First-principles data

Formula; Symmetry; Functional; Result
monoclinic Re3S6Tl2; C2/c, monoclinic; r2SCAN; stiffness matrix element C46 -1.1 GPa
monoclinic CrO3W; P21/c, monoclinic; r2SCAN+U; "stiffness matrix element C11 256 GPa; stiffness matrix element C12 135 GPa; stiffness matrix element C13 89.8 GPa; stiffness matrix element C22 326 GPa; stiffness matrix element C23 158 GPa; stiffness matrix element C33 281 GPa"
monoclinic Ca2O6TaY; P21/c, monoclinic; r2SCAN; "stiffness matrix element C11 249 GPa; stiffness matrix element C12 117 GPa; stiffness matrix element C13 85.5 GPa; stiffness matrix element C22 290 GPa; stiffness matrix element C23 84.5 GPa; stiffness matrix element C33 271 GPa"
tetragonal Al3Ni4Zn; P4/mmm, tetragonal; r2SCAN; "stiffness matrix element C11 213 GPa; stiffness matrix element C12 158 GPa; stiffness matrix element C13 155 GPa; stiffness matrix element C33 212 GPa; stiffness matrix element C44 131 GPa; stiffness matrix element C66 131 GPa"
hexagonal cobalt(II) sulfide (CoS); P63/m, hexagonal; r2SCAN; "stiffness matrix element C11 57.7 GPa; stiffness matrix element C12 8.2 GPa; stiffness matrix element C13 7.0 GPa; stiffness matrix element C33 69.8 GPa; stiffness matrix element C44 24.1 GPa"
monoclinic Ag3As2O8; P21/c, monoclinic; r2SCAN; "stiffness matrix element C44 27.2 GPa; stiffness matrix element C55 25.9 GPa; stiffness matrix element C66 25.8 GPa; stiffness matrix element C15 1.5 GPa; stiffness matrix element C25 -9.8 GPa; stiffness matrix element C35 -0.9 GPa"
C13H32Br2N2O2; P1; r2SCAN+rVV10; "stiffness matrix element C24 0.6 GPa; stiffness matrix element C25 -0.4 GPa; stiffness matrix element C26 -0.8 GPa; stiffness matrix element C34 -1.4 GPa; stiffness matrix element C35 3.0 GPa; stiffness matrix element C36 -0.5 GPa"
monoclinic NiO8P2V; P21/m, monoclinic; r2SCAN+U; "stiffness matrix element C11 161 GPa; stiffness matrix element C12 14.3 GPa; stiffness matrix element C13 68.3 GPa; stiffness matrix element C22 135 GPa; stiffness matrix element C23 12.9 GPa; stiffness matrix element C33 189 GPa"
triclinic C14H18CoN12O8; P-1, triclinic; r2SCAN+rVV10; "stiffness matrix element C11 24.7 GPa; stiffness matrix element C12 21.0 GPa; stiffness matrix element C13 17.3 GPa; stiffness matrix element C22 40.6 GPa; stiffness matrix element C23 11.2 GPa; stiffness matrix element C33 18.2 GPa"
orthorhombic AgCsMgS2; Cmme, orthorhombic; r2SCAN+rVV10; "stiffness matrix element C11 54.7 GPa; stiffness matrix element C12 11.3 GPa; stiffness matrix element C13 16.8 GPa; stiffness matrix element C22 41.8 GPa; stiffness matrix element C23 19.9 GPa; stiffness matrix element C33 44.0 GPa"
cubic BiCoTi; F-43m, cubic; r2SCAN; "stiffness matrix element C11 249 GPa; stiffness matrix element C12 79.1 GPa; stiffness matrix element C44 50.5 GPa"
monoclinic BaPSb2; C2/m, monoclinic; r2SCAN+rVV10; "stiffness matrix element C11 56.8 GPa; stiffness matrix element C12 24.9 GPa; stiffness matrix element C13 23.2 GPa; stiffness matrix element C22 65.4 GPa; stiffness matrix element C23 24.3 GPa; stiffness matrix element C33 64.4 GPa"